InGeTe3 (P-31m, #162) / self-consistent phonons (a learned potential corrected by r2SCAN+rVV10, on DFT's structure as the potential relaxed it when warm) / temperature above which the structure is dynamically stable by SCPH with a machine-learning potential corrected to r2SCAN 0.0 K / anharmonicity score at room temperature for classical nuclei from SCPH with an r²SCAN-corrected ML potential 0.24 / SCPH static frequency of the lowest cell-doubling phonon at room temperature with an r2SCAN-corrected MLIP 16 cm^-1 / static SCPH frequency of the lowest zone-center optical mode at room temperature using an r2SCAN-corrected MLIP 33 cm^-1 / lowest static phonon frequency in the supercell at room temperature (SCPH, r2SCAN-corrected potential) 16 cm^-1 / SCPH vibrational entropy S_vib at room temperature (r2SCAN-corrected potential) 221.5 J/(mol K)
K3NO4 (Pnma, #62) / self-consistent phonons (a learned potential corrected by r2SCAN, on DFT's structure as the potential relaxed it when warm) / temperature above which the structure is dynamically stable by SCPH with a machine-learning potential corrected to r2SCAN 0.0 K / anharmonicity score at room temperature for classical nuclei from SCPH with an r²SCAN-corrected ML potential 0.24 / SCPH static frequency of the lowest cell-doubling phonon at room temperature with an r2SCAN-corrected MLIP 44 cm^-1 / static SCPH frequency of the lowest zone-center optical mode at room temperature using an r2SCAN-corrected MLIP 68 cm^-1 / lowest static phonon frequency in the supercell at room temperature (SCPH, r2SCAN-corrected potential) 44 cm^-1 / SCPH vibrational entropy S_vib at room temperature (r2SCAN-corrected potential) 189.6 J/(mol K)
CaNiF6 (calcium nickel fluoride) (R-3, #148) / self-consistent phonons (a learned potential corrected by r2SCAN, on DFT's structure as the potential relaxed it when warm) / temperature above which the structure is dynamically stable by SCPH with a machine-learning potential corrected to r2SCAN 0.0 K / anharmonicity score at room temperature for classical nuclei from SCPH with an r²SCAN-corrected ML potential 0.25 / SCPH static frequency of the lowest cell-doubling phonon at room temperature with an r2SCAN-corrected MLIP 42 cm^-1 / static SCPH frequency of the lowest zone-center optical mode at room temperature using an r2SCAN-corrected MLIP 110 cm^-1 / lowest static phonon frequency in the supercell at room temperature (SCPH, r2SCAN-corrected potential) 31 cm^-1 / SCPH vibrational entropy S_vib at room temperature (r2SCAN-corrected potential) 182.4 J/(mol K)
Sr3Sc2O6 (strontium scandium oxide) (I4/mmm, #139) / self-consistent phonons (a learned potential corrected by r2SCAN, on DFT's structure as the potential relaxed it when warm) / temperature above which the structure is dynamically stable by SCPH with a machine-learning potential corrected to r2SCAN 200 K / anharmonicity score at room temperature for classical nuclei from SCPH with an r²SCAN-corrected ML potential 0.24 / SCPH static frequency of the lowest cell-doubling phonon at room temperature with an r2SCAN-corrected MLIP 27 cm^-1 / static SCPH frequency of the lowest zone-center optical mode at room temperature using an r2SCAN-corrected MLIP 76 cm^-1 / lowest static phonon frequency in the supercell at room temperature (SCPH, r2SCAN-corrected potential) 27 cm^-1 / SCPH vibrational entropy S_vib at room temperature (r2SCAN-corrected potential) 265 J/(mol K)